orthorhombic SrSc2O4 in #62, temperature: 300, grain: 20, mass of: Sr, mass: 40.1 by Boltzmann equation in r²SCAN, with Sr's mass set to 40.1 => mean lattice thermal conductivity in grains of 20 nm at 300 K by the Boltzmann equation in r2SCAN, with one element's mass changed 4.36 W/(m K)